First-principles data

crystal; space group; case; functional; result
WZrO5; P21/c; -; r2SCAN+rVV10; total magnetic moment per atom 0.00 μB/atom
hexagonal YH3; P63cm; (11-20) surface, a half-occupied layer of H termination above 3 H, from the bulk band edges; HSE06; surface ionisation energy 4.64 eV
Y4Si2C; C2/m; -; r2SCAN; "V_zz(Si) 1.78 ×10²¹ V/m²; EFG asymmetry parameter η at the Si site 0.43; V_zz(C) 0.78 ×10²¹ V/m²; EFG asymmetry parameter η at the C site 0.92"
Ga5Ni2Zr; I4/mmm; -; r2SCAN; "ħω_p 4.37 eV; root-mean-square Fermi velocity 5.86 ×10⁵ m/s; ρλ 15.8 ×10⁻¹⁶ Ω m²; lowest plasma frequency ω_p 3.38 eV; maximum plasma frequency 4.79 eV; ρλ product along the best axis 13.3 ×10⁻¹⁶ Ω m²"